DFT results

According to r2SCAN+rVV10, In2ZrBr6 (space group #87) has a unit-cell volume (18 atoms) of 565.4 Å³.
At the GGA-PBEsol level, Ti2VSn (space group P4/mmm) shows a unit-cell volume (Z = 1) of 65.87 Å³.
At the optPBE-vdW level, stannite Ag2ZnSiS4 shows a unit-cell volume (Z = 2) of 344.8 Å³.
At the r2SCAN+U level, SrMnWO6 (space group #149) shows a unit-cell volume of 120.1 Å³ and a number of formula units Z of 1.
At the PET-MAD-S 1.6 (machine-learned potential) level, AgCu2Sn4 (space group R-3m) shows a unit-cell volume (hexagonal axes, 21 atoms) of 450.2 Å³ and a volume per atom of 21.44 Å³.
According to GGA-PBEsol, ordered Hf0.5Zr0.5O2 (space group #88) has a unit-cell volume (24 atoms) of 264.5 Å³ and a volume per atom of 11.02 Å³.
At the mBEEF level, Hg4Se2STe (space group Pm) shows a unit-cell volume of 240.5 Å³, a number of atoms in the cell of 8 and a volume per atom of 30.06 Å³.
At the r²SCAN level, CaAgSi2 (space group Cmcm) shows a unit-cell volume (Z = 4) of 314.1 Å³.
At the GGA-PBEsol level, Ta4InSe4S4 (space group F-43m) shows a unit-cell volume of 1118 Å³ and a number of atoms in the cell of 52.
At the LAK level, Th3Si2 (space group P4/mbm) shows a unit-cell volume of 267.1 Å³, a number of formula units Z of 2 and a volume per atom of 26.71 Å³.
According to r2SCAN+SOC, Ti3Ir2ZnGa2Al (space group Amm2) has a unit-cell volume (Z = 2) of 270.6 Å³.
At the WC level, In2Al2N3P (space group C2) shows a unit-cell volume of 240.1 Å³, a number of atoms in the cell of 16 and a volume per atom of 15.01 Å³.
At the r²SCAN level, Fe3GaCd2 (space group #123) shows a unit-cell volume (6 atoms) of 90.19 Å³ and a volume per atom of 15.03 Å³.
At the HSE level, Pb2SiGe2 (space group Cm) shows a unit-cell volume (20 atoms) of 573.8 Å³.
According to PET-MAD-S 1.6 (machine-learned potential), RbGaF4 (space group I-4m2) has a unit-cell volume of 208.6 Å³ and a number of atoms in the cell of 12.
According to SevenNet-l3i5 (machine-learned potential), Hf2CS (space group R-3m) has a unit-cell volume (hexagonal axes) of 180.0 Å³, a number of atoms in the cell of 12 and a volume per atom of 15.00 Å³.